optB88-vdW run on AsSe in R-3m finished: cell volume V (hexagonal axes) = 135.9 Å³, number of formula units Z = 3, volume per atom = 22.64 Å³
GGA-PBEsol run on Cu2GeSSe2 in Cmc2_1 finished: cell volume V = 480.0 Å³, number of formula units Z = 4
r2SCAN0 run on BaBe(PO4)F in Cc finished: cell volume V (Z = 4) = 393.3 Å³, volume per atom = 12.29 Å³
r2SCAN+D3(BJ) run on Ti2V2SSe7 in P3m1 finished: cell volume V = 251.1 Å³, number of atoms in the cell = 12